## AgNiAuO4 (space group Imma)
r2SCAN+U results
relative change in magnetic moment per unit volumetric strain, (dM/M)/(dV/V): 0.31
bulk modulus: 133 GPa

## NbW₂ (space group Fmmm, orthorhombic)
DFT (r2SCAN) results
width of the hyperbolic region: 0.00 eV
avg. Im ε_inter for λ from 800 to 2500 nm: 39

## In3BrCl3 (space group Pm-3m)
r2SCAN+rVV10 results
volume: 30.9 Å³ per atom

## Gd₂RhGa₄Ge₂ (space group I4/mmm, tetragonal)
DFT (r2SCAN) results
calculated band gap: 0.00 eV

## SrNiOsO₆ (space group P312, trigonal)
r2SCAN+U results
Ni local moment: 1.63 Bohr magnetons
O local moment: 0.05 Bohr magnetons

## ZnHgSSe (space group P3m1, trigonal)
DFT (PBEsol) results
remark: doubtful: the gap is so narrow that the bands may be inverted
harmonic mean of the directional hole effective masses: 0.081 m_0

## Cs₂BaPa₂O₇ (space group I4/mmm, tetragonal)
hybrid DFT (HSE06) results
calculated band gap: 4.89 eV

## Mg2GeO4 (space group Cmc21)
rigid-ion Morse (force field) results
Hill-averaged shear modulus GH: 55.71 GPa
modulus of elasticity (Hill average): 151.0 GPa
νH: 0.356
isotropic aggregate VP: 7.380 km/s
polycrystalline transverse sound velocity: 3.494 km/s
elastic-constant Debye temperature TD: 550.1 K
observed: Mg2GeO4 (olivine structure, Pnma): longitudinal speed of sound 7.4 km/s (polycrystal, bulk density 3.97 g/cm3), transverse speed of sound 4.4 km/s (polycrystal, bulk density 4.028 g/cm3); Mg2GeO4 (spinel, Fd-3m): shear modulus 110 GPa (single crystal, 298 K)

## Cs₂MnSn₃O₈ (space group R3m, rhombohedral)
hybrid DFT (HSE06) results
enthalpy of formation: -1.69 eV atom⁻¹

## TiGeO4 (space group Cmmm)
Boltzmann equation in r2SCAN results
proportion of κL due to wave-like phonon tunnelling at room temperature (Boltzmann equation, r2SCAN): 2.55 %
lattice thermal conductivity anisotropy ratio κ_max/κ_min at room temperature (BTE, r2SCAN): 2.14
lattice thermal conductivity along the least conductive direction at room temperature (r2SCAN): 12.9 W/m-K
mean relative phonon linewidth at room temperature (BTE, r2SCAN): 2.35 %
directionally averaged lattice thermal conductivity κL at room temperature from the r2SCAN phonon BTE: 19.01 W/m-K

## Hf₂Te₃ (space group R-3, rhombohedral)
r2SCAN+rVV10 results
unscreened Drude plasma energy: 2.72 eV
minimum principal-axis bare plasma energy ħω_p,min: 0.77 eV
first (lowest) plasmon energy: 18.04 eV
solar absorptance αs (opaque): 59 %
light transmittance τv of a 10 nm layer: 42 %
width of the hyperbolic region: 0.14 eV

## Sc₄SbTe₄ (space group C2/m, monoclinic)
DFT-LDA results
remark: doubtful: it includes the strain energy of another functional's geometry
enthalpy of formation: -1.19 eV atom⁻¹

## BaAsSe₂ (space group C2, monoclinic)
r2SCAN+rVV10 results
volume: 30.9 Å³ per atom

## P4mm PbTiO3(100) on F-43m NbFeSb(110)
r2SCAN+rVV10 with HSE06 band edges results
valence band offset of PbTiO₃ with respect to NbFeSb: -1.86 eV
conduction band offset of PbTiO₃ with respect to NbFeSb: -0.259 eV

## KSn2Sb2 (space group C2/m)
r2SCAN+rVV10 results
magnetization M: 0.00 Bohr magnetons per atom

## BaZn(BO₃)F (space group P-6, hexagonal)
r2SCAN+rVV10 results
elastic shear modulus: 32 GPa
tensile modulus: 88 GPa

## C₆H₁₅SSb (space group P31c, trigonal)
r2SCAN+rVV10 results
absolute value of the nuclear quadrupole coupling constant of sulfur: 34.0 MHz
position of the highest-frequency peak in the sulfur NQR spectrum: 17.0 MHz

## TiCr₂In (space group P4₂/mmc, tetragonal)
DFT (r2SCAN) results
magnetization M: 0.00 Bohr magnetons per atom

## FrRbKAs (space group F-43m, cubic)
DFT (r2SCAN) results
density ρ: 4.53 g/cm^3
signed distance to the hull of all other phases (positive above): 33 meV/atom

## AgGaSnTe₄ (space group I-4, tetragonal)
r2SCAN shifted to the HSE06 gap + spin-orbit coupling results
refractive index extrapolated to infinite wavelength: 3.21
high-frequency dielectric constant ε∞: 10.3
real refractive index (589 nm): 3.77
long-wavelength birefringence: 0.022
birefringence at a wavelength of 589 nm: 0.047
direct absorption onset at α = 1 μm⁻¹: 1.32 eV

## FeZn (space group P4/mmm, tetragonal)
DFT (r2SCAN) results
enthalpy of formation: -0.01 eV atom⁻¹

## (100) HgZnS₂ surface (space group Pmn2₁, orthorhombic), thickness t = 9.8 Å
MS1 results
surface IP: 5.89 eV

## CrVO4-type InPO4 (space group Cmcm)
r2SCAN shifted to the HSE06 gap results
RI at 589 nm (along a): 1.74
RI at 589 nm (along b): 1.71
n (E ∥ c, λ = 589 nm): 1.74
observed: refractive index 1.618 (orthorhombic, middle principal value), refractive index 1.608 (orthorhombic, least principal value)

## Y3Ir7Zn2 (space group R-3m)
DFT (r2SCAN) results
width of the hyperbolic region: 0.00 eV
avg. Im ε_inter for λ from 800 to 2500 nm: 55

## Ag2Mo2O7 (space group P-1), Ag vacancy, site 2i at 0.21 0.21 0.23
r2SCAN with HSE06 band edges results
remark: further charges may be stable
trap level Et − Ev (0/-): 0.56 eV
trap depth Ec − Et (0/-): 2.53 eV

## Ru2NiAl3 (space group P-3m1), at 7.5 GPa
WC results
calculated band gap: 0.00 eV

## Ca₃PtZn₂ (space group Pnma, orthorhombic), neutral Pt vacancy
DFT (r2SCAN) results
net magnetic moment of the vacancy supercell relative to the pristine supercell: 0.00 Bohr magnetons

## ScAl7N8 (space group Cm)
DFT (r2SCAN) results
bulk modulus B0: 199 GPa

## HgZn4Te5 (space group R3m)
DD-r2SCANH results
calculated band gap: 1.43 eV

## Sn₆GeSi₅ (space group P3m1, trigonal), +1.5% biaxial strain parallel to (11-20), zero out-of-plane strain
DFT (r2SCAN) results
strain energy: 5.389 meV/atom
mean biaxial stress (tension positive): 2.122 GPa

## MgZrCuRh (space group P-42m, tetragonal)
HSEsol+SOC results
density of states within about 0.4 eV of the Fermi energy: 0.496 states/eV per atom

## LaZn₂Ge₂ (space group I4/mmm, tetragonal)
DFT (r2SCAN) results
Vzz at the La nucleus: 0.05 ×10²¹ V/m²
(Vxx − Vyy)/Vzz at the La site: 0.00
absolute value of the nuclear quadrupole coupling constant of lanthanum: 0.249 MHz
position of the highest-frequency peak in the lanthanum NQR spectrum: 0.053 MHz
Vzz at the Zn nucleus: -2.49 ×10²¹ V/m²
(Vxx − Vyy)/Vzz at the Zn site: 0.00